Computed values

Formula	Symmetry	Method	Threshold energy for direct absorption of 1 per micrometer [eV]	Calculated offset of the absorption onset above the band gap [eV]	Threshold energy for direct absorption of 10 per micrometer [eV]	589 nm absorption coefficient due to k-conserving transitions [per μm]	Theoretical maximum power conversion efficiency of a 0.5 μm thick solar cell from direct absorption [%]
C1 Na2 O7 P1 V1	P2₁	r2SCAN+U shifted to the HSE06 gap	3.44	0.16	5.27	0.00	1.2
Ag1 Ba1 Ca2 F8	P-1	r2SCAN shifted to the HSE06 gap	3.35	0.36	4.69	0.00	1.3
K3 La2 S6 Y1	C2/m	r2SCAN+rVV10 shifted to the HSE06 gap	3.76	0.34	3.90	0.00	0.4
C₄H₅O₄NS	P-1	r2SCAN+rVV10 shifted to the HSE06 gap	4.86	0.06	4.87	0.00	0.0
O12 S3 Ti1 Zn1	R3c	r2SCAN shifted to the HSE06 gap	4.14	0.04	4.26	0.00	0.0
Ba2 O5 Sc2	Pnma	r2SCAN shifted to the HSE06 gap	4.66	0.50	5.45	0.00	0.0
Na4LaCe3S8	R-3m	r2SCAN shifted to the HSE06 gap	3.02	0.04	5.34	0.00	3.8
Ca1 Mg1 O6 Ti2	C2/c	r2SCAN shifted to the HSE06 gap	5.47	0.06	5.54	0.00	0.0
Ba3 S6 Sc1 Y1	R-3c	r2SCAN+rVV10 shifted to the HSE06 gap	3.09	0.06	3.16	0.00	3.4
Cs2 Pa1 Rb1 S4	P2/m	r2SCAN+rVV10 shifted to the HSE06 gap	3.01	0.29	3.39	0.00	4.2
Mg3 Mo2 O11 Se1	P-1	r2SCAN shifted to the HSE06 gap	4.19	0.15	4.94	0.00	0.0
Ba1 F8 K2 Pu1	I-4m2	r2SCAN shifted to the HSE06 gap	6.07	2.14	6.17	0.00	0.0
Br1 H1 I1 Rb3	C2/m	r2SCAN+rVV10 shifted to the HSE06 gap	3.97	0.45	4.90	0.00	0.0
SrCd2MnF8	I-4	r2SCAN+U shifted to the HSE06 gap	6.16	1.85	7.05	0.00	0.0
C₁₀H₅F₅Fe	P2₁/m	r2SCAN+rVV10 shifted to the HSE06 gap	5.87	0.97	6.04	0.00	0.0
C₁₅H₁₁AsOS₂	Cc	r2SCAN+rVV10 shifted to the HSE06 gap	3.33	0.05	3.40	0.00	1.9
Cl2 Cs2 I2 Sr1	I4/mmm	r2SCAN shifted to the HSE06 gap with spin–orbit coupling	5.05	0.09	5.64	0.00	0.0
H9 Li2 Re1	Cm	r2SCAN shifted to the HSE06 gap	6.06	0.30	6.58	0.00	0.0
Al2 Cl8 Co1	C2/c	r2SCAN+U+rVV10 shifted to the HSE06 gap	4.52	0.21	5.32	0.00	0.0
Ca5Al2Ge2N8	Pbcn	r2SCAN shifted to the HSE06 gap	3.83	0.27	4.49	0.00	0.3
Br12 Ca1 Mn5	C2/m	r2SCAN+U+rVV10 shifted to the HSE06 gap	4.80	0.57	5.58	0.00	0.0
Ac1 La2 Na3 Se6	C2/m	r2SCAN+rVV10 shifted to the HSE06 gap	3.41	0.52	3.49	0.00	1.4
Cs3AuTe2	R-3c	r2SCAN+rVV10 shifted to the HSE06 gap	3.32	0.56	3.61	0.00	2.3
BaBe2SnCl8	R-3	r2SCAN+rVV10 shifted to the HSE06 gap	4.85	0.07	4.87	0.00	0.0